First-principles data

Within r2SCAN+rVV10, amorphous P15Te30Se55 (remark: a learned potential made the glass) is found to have a mass density (ρ) of 4.549 g/cm³, an E of 16.295 GPa, an average coordination number of 2.270, an average bond length of 2.475 Å and an energy of formation from the elements of 0.066 eV per atom.
The (001) face of Fe4 Sc1 Si2 (P42/mnm) (film thickness 9.3 Å) was studied in DFT-HSE06, where its density of states within about 0.2 eV of the Fermi energy equals 0.330 states/eV per atom, its spin polarization ratio near the Fermi energy equals -2.12 % and its largest local spin magnetic moment μ_spin equals 3.016 μ_B.
Within Boltzmann equation in the hybrid HSE06, with Si's mass set to 88.9, Mo1 N4 Si1 (R3m) (temperature: 300, grain: 20, mass of: Si, mass: 88.9) is found to have a HSE06 mean phonon thermal conductivity κph from the Boltzmann transport equation for 20 nm grains at 300 K with the mass of one atomic species altered of 15.58 W/mK.
Ca3 N3 Ni4 Si4 (I4/mmm) was studied in DFT-r2SCAN, where its reflectivity for light of wavelength 450 nm equals 32 %, its reflectivity for light of wavelength 550 nm equals 33 %, its reflectivity for light of wavelength 633 nm equals 33 % and its reflectivity for light of wavelength 650 nm equals 33 %.